Calculated properties

Calculations on Sc2Ti4C3 (space group C2/m) with r2SCAN meta-GGA yield an average distance from the Ti site to its 3 nearest neighbors of 2.114 Å.